formula, case, theory, remark, result, measured
film of NiSi(001) [Pnma] on Cu2O(110) [Pn-3m], -, r2SCAN+rVV10 with HSE06 band edges, this method failed a lab check: a barrier's change between two metals on one substrate, electron Schottky barrier 0.42 eV; hole Schottky barrier 1.54 eV, -
RhSb on AlN(10-10), -, r2SCAN with HSE06 band edges, this method failed its lab check, electron Schottky barrier 2.88 eV; hole Schottky barrier 2.73 eV, -
film of Nb2C(100) [Pnma] on BaCu4S3(010) [Cmcm], -, r2SCAN+rVV10 with HSE06 band edges, this method failed a lab check: a barrier's change between two metals on one substrate, electron Schottky barrier -0.12 eV; hole Schottky barrier 0.99 eV, -
c-BN(001)–WIr interface, -, r2SCAN with HSE06 band edges, this method failed its lab check, electron Schottky barrier 3.77 eV; hole Schottky barrier 2.01 eV, -
interstitial Cl at the Al(001)/Ge(001) interface, 1.55×10¹⁴ per cm², HSE06, another sort of site lies lower; a lone dopant may differ; an idealized interface; the same calculation in r2SCAN failed its lab check, electron Schottky barrier height 0.50 eV; valence-band Schottky barrier 0.25 eV, -
VSe2/ML HfSe2, -, r2SCAN+rVV10 with HSE06 band edges, "this method failed a lab check: a barrier's change between two contacts, against spectra", electron Schottky barrier 0.455 eV; hole Schottky barrier 0.681 eV, -
Tl on InP(001), -, r2SCAN with HSE06 band edges, this method failed a lab check: a barrier's change between two contacts on one III–V crystal; this method failed a lab check: a barrier's change between two nitrides or other such compounds on Si or Ge, electron Schottky barrier 0.64 eV; hole Schottky barrier 0.70 eV, -
Cr(110)/ML SnS, -, r2SCAN+rVV10 with HSE06 band edges, "the sheet didn't stay whole; this method failed a lab check: a barrier's change between two contacts, against spectra", electron Schottky barrier 0.851 eV; hole Schottky barrier 1.29 eV, -
Pm-3m HfRu(110) on Pna21 BeSiN2(010), -, r2SCAN+rVV10 with HSE06 band edges, this method failed a lab check: a barrier's change between two metals on one substrate, electron Schottky barrier 2.79 eV; hole Schottky barrier 3.71 eV, -
Ni(001)/orthorhombic perovskite-structured LaInO3(100) interface, -, r2SCAN+rVV10 with HSE06 band edges, -, electron Schottky barrier 1.42 eV, -
film of HfH2(101) [I4/mmm] on Nb2O5(001) [C2/c], -, r2SCAN+rVV10 with HSE06 band edges, this method failed a lab check: a barrier's change between two metals on one substrate, electron Schottky barrier 0.26 eV; hole Schottky barrier 3.84 eV, -
film of PtSb(10-10) [P6_3/mmc] on AlN(11-20) [P6_3mc], -, r2SCAN+rVV10 with HSE06 band edges, this method failed a lab check: a barrier's change between two metals on one substrate, electron Schottky barrier 3.13 eV; hole Schottky barrier 2.52 eV, -
film of Nb(100) [Im-3m] on CuAlO2(01-12) [R-3m], -, r2SCAN+rVV10 with HSE06 band edges, this method failed a lab check: a barrier's change between two metals on one substrate, electron Schottky barrier 1.16 eV; hole Schottky barrier 2.33 eV, -
CdSe(000-1)–Ti interface, -, r2SCAN with HSE06 band edges, this method failed a lab check: a barrier's change between two contacts on one III–V crystal; this method failed a lab check: a barrier's change between two nitrides or other such compounds on Si or Ge, electron Schottky barrier 0.249 eV; hole Schottky barrier 1.17 eV, -
film of In(101) [I4/mmm] on GeO2(10-10) [P3_121], -, r2SCAN+rVV10 with HSE06 band edges, this method failed a lab check: a barrier's change between two metals on one substrate, electron Schottky barrier 1.79 eV; hole Schottky barrier 3.64 eV, -
InAs(001)–YPt3 interface, -, r2SCAN with HSE06 band edges, this method failed its lab check, electron Schottky barrier -0.36 eV; hole Schottky barrier 0.61 eV, -
SiGe(001)–Ti3AlC2 interface, -, r2SCAN with HSE06 band edges, this method failed its lab check, electron Schottky barrier 0.60 eV; hole Schottky barrier 0.44 eV, -
β-Ga2O3(010)–CaAg interface, -, r2SCAN with HSE06 band edges, this method failed its lab check, electron Schottky barrier 0.20 eV; hole Schottky barrier 3.98 eV, -
Al(100)/ML SnS, -, r2SCAN+rVV10 with HSE06 band edges, "this method failed a lab check: a barrier's change between two contacts, against spectra", electron Schottky barrier 0.954 eV; hole Schottky barrier 1.184 eV, -
Fm-3m Au(111) on Fd-3m La2Hf2O7(110), -, r2SCAN+rVV10 with HSE06 band edges, this method failed a lab check: a barrier's change between two metals on one substrate, electron Schottky barrier 3.10 eV; hole Schottky barrier 2.81 eV, -
ErSb on AlN(000-1), -, r2SCAN with HSE06 band edges, this method failed its lab check; 4f levels left out, electron Schottky barrier 2.01 eV; hole Schottky barrier 3.60 eV, -
"Er3Si5 on Si(001), with segregated Li", -, r2SCAN with HSE06 band edges, this method failed its lab check; 4f levels left out, electron Schottky barrier 0.14 eV; hole Schottky barrier 0.98 eV, -
Fe(110)/rock salt-structured KCl(001) interface, -, r2SCAN+rVV10 with HSE06 band edges, -, electron Schottky barrier 2.38 eV, -
Fm-3m ScS(100) on Cmc21 Cs2S3(010), -, r2SCAN+rVV10 with HSE06 band edges, this method failed a lab check: a barrier's change between two metals on one substrate, electron Schottky barrier 0.69 eV; hole Schottky barrier 1.73 eV, -
film of ZrB2(10-11) [P6/mmm] on GaN(110) [F-43m], -, r2SCAN+rVV10 with HSE06 band edges, this method failed a lab check: a barrier's change between two metals on one substrate, electron Schottky barrier 1.00 eV; hole Schottky barrier 2.00 eV, -
ScRh3 on ZnO(10-10), -, r2SCAN with HSE06 band edges, this method failed its lab check, electron Schottky barrier -0.35 eV; hole Schottky barrier 2.84 eV, -
film of Mo2GaC(0001) [P6_3/mmc] on Ga2AsP(112) [P-4m2] [zincblende (110)], -, r2SCAN+rVV10 with HSE06 band edges, this method failed a lab check: a barrier's change between two metals on one substrate, electron Schottky barrier 0.646 eV; hole Schottky barrier 1.11 eV, -
Fm-3m TaC(100) on P63/mmc WSe2(0001), -, r2SCAN+rVV10 with HSE06 band edges, this method failed a lab check: a barrier's change between two metals on one substrate, electron Schottky barrier 0.28 eV; hole Schottky barrier 1.13 eV, -
film of Pt(100) [Fm-3m] on MgTe2(100) [Pa-3], -, r2SCAN+rVV10 with HSE06 band edges, this method failed a lab check: a barrier's change between two metals on one substrate, electron Schottky barrier 1.41 eV; hole Schottky barrier 0.328 eV, -
film of NbSe3(001) [P2_1/m] on CsHgF3(100) [Pm-3m], -, r2SCAN+rVV10 with HSE06 band edges, this method failed a lab check: a barrier's change between two metals on one substrate, electron Schottky barrier 0.35 eV; hole Schottky barrier 1.98 eV, -
a-Ta0.7Si0.3O1.71N0.43 on 4H-SiC, -, r2SCAN with hybrid band edges, a learned potential made the glass; this method failed a lab check: barrier for electrons, electron injection barrier 0.168 eV, -
Si(110)–TaSi2 interface, -, r2SCAN with HSE06 band edges, this method failed its lab check, electron Schottky barrier 0.49 eV; hole Schottky barrier 0.63 eV, "TaSi2 on Si: Schottky barrier for electrons = 0.58 eV ((100) face, n-type Si, I-V), Schottky barrier for holes = 0.715 eV (p-type Si, C-V)"